Simulation summary

* amorphous As30Ga5Sb15Se50: r2SCAN+rVV10 (remark: a learned potential made the glass; this method failed its lab check; its conductivities tend to be low) κ_AF at 600 K 0.153 W/m·K
* triclinic AmI4 (P-1): r2SCAN+rVV10 ΔH_f -1.06 eV per atom
* orthorhombic Rh4Ni (Immm): rVV10 density of states within about 0.2 eV of the Fermi energy 1.540 states/eV per atom
* monoclinic AlCl3 (aluminum chloride) (C2/m): r2SCAN+rVV10 and r2SCAN average ħω_LO 49 meV